Calculated properties

DFT-LDA predicts that SnGeTe4 (Cmc21) has a conventional cell volume of 708.4 Å³ and a number of formula units Z of 4.
r2SCAN meta-GGA gives CaP<sub>2</sub>O<sub>6</sub> (No. 15) a conventional cell volume of 1034 Å³ and a number of atoms in the cell of 72.
MACE-MPA-0 (machine-learned potential) gives BaSrInAsO<sub>6</sub> (No. 216) a conventional cell volume of 529.3 Å³ and a number of atoms in the cell of 40.
GGA-PBEsol predicts that MgNiSi<sub>2</sub> (No. 63) has a conventional cell volume of 221.3 Å³, a number of formula units Z of 4 and a volume per atom of 13.83 Å³.
PET-OMat-S (machine-learned potential) predicts that CoIn<sub>4</sub> (No. 221) has a conventional cell volume (Z = 1) of 125.5 Å³ and a volume per atom of 25.09 Å³.
revPBE gives Zr3TaTi4Si8 (Pmm2) a conventional cell volume of 262.3 Å³ and a number of formula units Z of 1.
DFT-LDA gives Ni2AgSb (P4/mmm) a conventional cell volume (4 atoms) of 56.20 Å³.
r2SCAN meta-GGA gives PtPd<sub>6</sub>Hg (No. 123) a conventional cell volume of 125.1 Å³ and a number of atoms in the cell of 8.
PET-MAD-S 1.6 (machine-learned potential) predicts that W3Mo (Cmmm) has a conventional cell volume of 127.2 Å³ and a number of formula units Z of 2.
PW91 gives rutile HfO<sub>2</sub> a conventional cell volume of 76.45 Å³, a number of atoms in the cell of 6 and a volume per atom of 12.74 Å³.
r2SCAN meta-GGA gives KRhTe<sub>2</sub> (No. 164) a conventional cell volume of 113.0 Å³, a number of atoms in the cell of 4 and a volume per atom of 28.26 Å³.
GGA-PBEsol predicts that TiW (No. 65) has a conventional cell volume (Z = 2) of 62.54 Å³.